- Zr12AuIn3 [P4/mmm]: r2SCAN meta-GGA mean atoms-in-molecules (AIM) basin volume for Zr 19.6 Å3, mean atoms-in-molecules (AIM) basin volume for Au 29.9 Å3, mean atoms-in-molecules (AIM) basin volume for In 28.4 Å3
- PbLuCuSeS2 [Cmcm]: r2SCAN meta-GGA mean atoms-in-molecules (AIM) basin volume for Pb 24.0 Å3, mean atoms-in-molecules (AIM) basin volume for Lu 13.8 Å3, mean atoms-in-molecules (AIM) basin volume for Cu 13.0 Å3, mean atoms-in-molecules (AIM) basin volume for Se 28.1 Å3, mean atoms-in-molecules (AIM) basin volume for S 27.2 Å3
- La2Ni3Al5 [Cmc21]: r2SCAN meta-GGA mean atoms-in-molecules (AIM) basin volume for La 21.0 Å3, mean atoms-in-molecules (AIM) basin volume for Ni 23.4 Å3, mean atoms-in-molecules (AIM) basin volume for Al 13.3 Å3
- Cs3Cr2Br9 [P6_3/mmc]: r2SCAN+U+rVV10 mean atoms-in-molecules (AIM) basin volume for Cs 36.7 Å3, mean atoms-in-molecules (AIM) basin volume for Cr 10.2 Å3, mean atoms-in-molecules (AIM) basin volume for Br 35.6 Å3
- Na2Pu2O7 [C2/m]: r2SCAN+U mean atoms-in-molecules (AIM) basin volume for Na 8.9 Å3, mean atoms-in-molecules (AIM) basin volume for Pu 14.3 Å3, mean atoms-in-molecules (AIM) basin volume for O 15.8 Å3
- SrEuCu2Sn4 [Amm2]: r2SCAN meta-GGA mean atoms-in-molecules (AIM) basin volume for Sr 20.1 Å3, mean atoms-in-molecules (AIM) basin volume for Eu 22.1 Å3, mean atoms-in-molecules (AIM) basin volume for Cu 18.1 Å3, mean atoms-in-molecules (AIM) basin volume for Sn 30.2 Å3
- cubic double perovskite Sr2CrReO6: r2SCAN+U mean atoms-in-molecules (AIM) basin volume for Sr 15.5 Å3, mean atoms-in-molecules (AIM) basin volume for Cr 7.3 Å3, mean atoms-in-molecules (AIM) basin volume for Re 9.8 Å3, mean atoms-in-molecules (AIM) basin volume for O 11.9 Å3
- Ba4RhSbO8 [Cmmm]: r2SCAN meta-GGA mean atoms-in-molecules (AIM) basin volume for Ba 23.2 Å3, mean atoms-in-molecules (AIM) basin volume for Rh 11.9 Å3, mean atoms-in-molecules (AIM) basin volume for Sb 8.6 Å3, mean atoms-in-molecules (AIM) basin volume for O 13.5 Å3
- Rb7Th2P6Se21 [P-1]: r2SCAN+rVV10 mean atoms-in-molecules (AIM) basin volume for Rb 29.2 Å3, mean atoms-in-molecules (AIM) basin volume for Th 22.0 Å3, mean atoms-in-molecules (AIM) basin volume for P 14.7 Å3, mean atoms-in-molecules (AIM) basin volume for Se 36.0 Å3
- TlMgScCl6 [P-31c]: r2SCAN+rVV10 mean atoms-in-molecules (AIM) basin volume for Tl 32.7 Å3, mean atoms-in-molecules (AIM) basin volume for Mg 5.5 Å3, mean atoms-in-molecules (AIM) basin volume for Sc 9.6 Å3, mean atoms-in-molecules (AIM) basin volume for Cl 32.5 Å3
- Y5CuAu4 [P4/mmm]: r2SCAN meta-GGA mean atoms-in-molecules (AIM) basin volume for Y 15.8 Å3, mean atoms-in-molecules (AIM) basin volume for Cu 25.4 Å3, mean atoms-in-molecules (AIM) basin volume for Au 30.4 Å3
- Sc6Ir5Al [Immm]: r2SCAN meta-GGA mean atoms-in-molecules (AIM) basin volume for Sc 9.8 Å3, mean atoms-in-molecules (AIM) basin volume for Ir 25.5 Å3, mean atoms-in-molecules (AIM) basin volume for Al 17.1 Å3
- SrNb5Se8 [C2/m]: r2SCAN meta-GGA mean atoms-in-molecules (AIM) basin volume for Sr 19.0 Å3, mean atoms-in-molecules (AIM) basin volume for Nb 14.6 Å3, mean atoms-in-molecules (AIM) basin volume for Se 25.3 Å3
- Ni3PtTe8 [C2/m]: r2SCAN+rVV10 mean atoms-in-molecules (AIM) basin volume for Ni 12.7 Å3, mean atoms-in-molecules (AIM) basin volume for Pt 20.6 Å3, mean atoms-in-molecules (AIM) basin volume for Te 27.6 Å3
- CsRbRu2S4 [Cm]: r2SCAN+rVV10 mean atoms-in-molecules (AIM) basin volume for Cs 34.5 Å3, mean atoms-in-molecules (AIM) basin volume for Rb 27.6 Å3, mean atoms-in-molecules (AIM) basin volume for Ru 17.1 Å3, mean atoms-in-molecules (AIM) basin volume for S 28.7 Å3
- NiRh5Al4 [P4/mmm]: r2SCAN meta-GGA mean atoms-in-molecules (AIM) basin volume for Ni 10.4 Å3, mean atoms-in-molecules (AIM) basin volume for Rh 20.1 Å3, mean atoms-in-molecules (AIM) basin volume for Al 5.0 Å3
- Ba3In2P4 [C2/c]: r2SCAN+rVV10 mean atoms-in-molecules (AIM) basin volume for Ba 28.5 Å3, mean atoms-in-molecules (AIM) basin volume for In 21.4 Å3, mean atoms-in-molecules (AIM) basin volume for P 35.2 Å3
- CsPaS3 [Pm-3m]: r2SCAN+rVV10 mean atoms-in-molecules (AIM) basin volume for Cs 35.1 Å3, mean atoms-in-molecules (AIM) basin volume for Pa 18.7 Å3, mean atoms-in-molecules (AIM) basin volume for S 30.8 Å3
- LaYCo10 [Pmmm]: r2SCAN meta-GGA mean atoms-in-molecules (AIM) basin volume for La 19.9 Å3, mean atoms-in-molecules (AIM) basin volume for Y 14.3 Å3, mean atoms-in-molecules (AIM) basin volume for Co 13.7 Å3
- C6H8N2O2S2 [P21/c]: r2SCAN+rVV10 mean atoms-in-molecules (AIM) basin volume for C 8.8 Å3, mean atoms-in-molecules (AIM) basin volume for H 6.1 Å3, mean atoms-in-molecules (AIM) basin volume for O 18.6 Å3, mean atoms-in-molecules (AIM) basin volume for N 13.5 Å3, mean atoms-in-molecules (AIM) basin volume for S 15.4 Å3
- skutterudite Ge3Ir2S3: r2SCAN meta-GGA mean atoms-in-molecules (AIM) basin volume for Ge 15.3 Å3, mean atoms-in-molecules (AIM) basin volume for Ir 19.2 Å3, mean atoms-in-molecules (AIM) basin volume for S 19.8 Å3
- Ca2NiCu4Ga3 [P-4m2]: r2SCAN meta-GGA mean atoms-in-molecules (AIM) basin volume for Ca 13.5 Å3, mean atoms-in-molecules (AIM) basin volume for Ni 16.3 Å3, mean atoms-in-molecules (AIM) basin volume for Cu 17.1 Å3, mean atoms-in-molecules (AIM) basin volume for Ga 18.7 Å3
- Y10PdAl3 [P6_3/mmc]: r2SCAN meta-GGA mean atoms-in-molecules (AIM) basin volume for Y 23.3 Å3, mean atoms-in-molecules (AIM) basin volume for Pd 37.2 Å3, mean atoms-in-molecules (AIM) basin volume for Al 38.2 Å3
- VPd5Au2 [I4/mmm]: r2SCAN meta-GGA mean atoms-in-molecules (AIM) basin volume for V 10.0 Å3, mean atoms-in-molecules (AIM) basin volume for Pd 15.6 Å3, mean atoms-in-molecules (AIM) basin volume for Au 17.4 Å3